DFT results

At the r²SCAN+U shifted to the HSE06 gap level, RaLaCrTiO6 (F-43m, cubic) shows a direct absorption onset at α = 10 μm⁻¹ of 4.14 eV, a direct contribution to the absorption coefficient at 589 nm of 0.00 per μm and a theoretical maximum power conversion efficiency of a 0.5 μm thick solar cell from direct absorption of 0.1 %. At the r²SCAN+rVV10 level, Rb2CdGeS4 (Pca21) shows a calculated electronic band gap of 2.70 eV.